DFT results

| Compound | Space group | System | Functional | Result |
|---|---|---|---|---|
| La2ZrSe5 | Pnma | H at an interstitial site | r²SCAN, against HSE06's band edges | donor transition level below the conduction band minimum 0.72 eV; acceptor charge transition level referenced to the VBM 0.70 eV; deepest defect transition level, from the nearer of the VBM and CBM 0.70 eV |
| NaYTe2 | R-3m | Na vacancy | r²SCAN+rVV10, against HSE06's band edges | donor transition level below the conduction band minimum 1.85 eV |
| K3BiO4 | P2/c | H at an interstitial site | r²SCAN+rVV10, against HSE06's band edges | donor transition level below the conduction band minimum 0.74 eV; deepest defect transition level, from the nearer of the VBM and CBM 0.74 eV |
| MgAl2Se4 | I-4 | Be on Al's site | r²SCAN+rVV10, against HSE06's band edges | donor transition level below the conduction band minimum 3.07 eV |
| TlCaI3 | Pnma | Na substituting for Ca | r²SCAN+rVV10, against HSE06's band edges | donor transition level below the conduction band minimum 3.61 eV; acceptor charge transition level referenced to the VBM 0.59 eV; deepest defect transition level, from the nearer of the VBM and CBM 0.59 eV |
| ZrPtGe | F-43m | H at an interstitial site | r²SCAN+rVV10, against HSE06's band edges | donor transition level below the conduction band minimum 0.67 eV; acceptor charge transition level referenced to the VBM 0.92 eV; deepest defect transition level, from the nearer of the VBM and CBM 0.67 eV |
| lead diiodide (PbI2) | R3m | H at an interstitial site | r²SCAN+rVV10, against HSE06's band edges | donor transition level below the conduction band minimum 1.86 eV; acceptor level of interstitial hydrogen above the valence-band maximum 1.04 eV; deepest defect transition level, from the nearer of the VBM and CBM 1.04 eV |
| Cs3As5O9 | P31m | Ge substituting for As | r²SCAN, against HSE06's band edges | donor transition level below the conduction band minimum 2.05 eV; acceptor charge transition level referenced to the VBM 2.41 eV; deepest defect transition level, from the nearer of the VBM and CBM 2.05 eV |